When a Ti self-interstitial (Ti_i) in titanium tin oxide (TiSn7O16) (Immm) is calculated with DFT-HSE06 (remark: further charges may be stable), the charge-state transition level (1+/0) referenced to the VBM is 3.37 eV and the charge-state transition level (1+/0) under the CBM is 0.02 eV.

We ran DFT-r2SCAN on lanthanum iridium copper antimonide (La2Ir3CuSb4) (P-4m2) and found that its bare Drude plasma energy is 3.85 eV, its smallest principal value of unscreened ħω_p is 2.41 eV, its lowest plasmon energy ħω_pl is 15.43 eV, its solar absorptivity of the opaque material is 49 %, its luminous transmittance of a 10 nm thick film is 36 % and its hyperbolic bandwidth is 0.00 eV.

When the Sr-Tl-In compound Sr8TlIn2 (C2/m) is calculated with DFT-r2SCAN, the bulk resistivity times mean free path along the axis where the product is largest is 166 ×10⁻¹⁶ Ω m² and the spin polarization of the current is 93 %.

When the Ca-Rh-Ga compound CaRh4Ga6 (P-6m2) is calculated with DFT-r2SCAN, the volume per atom is 16.2 A^3/atom.